Computed values

NaPr(SeO4)2 (P-1), V_Pr center, in equilibrium with the competing phases the host would decompose into | r2SCAN with HSE06 band edges | formation energy with Fermi level in mid gap: 2.76 eV
KBiS2 (R-3m), F on S's site, in the growth that favours it most | r2SCAN+rVV10 with HSE06 band edges | formation energy with Fermi level in mid gap: 0.26 eV
cotunnite-type CaH2 (Pnma), Sr on Ca's site, in the growth that favours it most | r2SCAN with HSE06 band edges | formation energy with Fermi level in mid gap: 0.16 eV
MgZn2(AsO4)2 (P2_1/c), As_Mg center, at the defect's most favorable μ limit | r2SCAN with HSE06 band edges (remark: further charges may be stable) | formation energy with Fermi level in mid gap: 1.37 eV
Na4PbO4 (P-1), Mg_Na center, 2i site at (0.25, 0.75, 0.99), under the growth conditions most favorable for the defect | r2SCAN with HSE06 band edges (remark: further charges may be stable) | formation energy with Fermi level in mid gap: 0.06 eV
Sr2MgBiSb (Cmc21), La on Sr's site, site 4a at 0 0.03 0, in the growth that favours it most | r2SCAN+rVV10 with HSE06 band edges | formation energy with Fermi level in mid gap: 0.19 eV
4M-YSeF, S_F center, Wyck. 2e, frac. coords 1.02 0.25 0.55, defect's lowest-energy growth limit | r2SCAN with HSE06 band edges | formation energy with Fermi level in mid gap: 0.87 eV
bytízite (Cu3SbSe3), V_Se center, Wyckoff 8d, x = 0.16, y = 0.06, z = 0.84, optimal growth conditions for forming this defect | r2SCAN with HSE06 band edges (remark: further charges may be stable) | formation energy with Fermi level in mid gap: 1.72 eV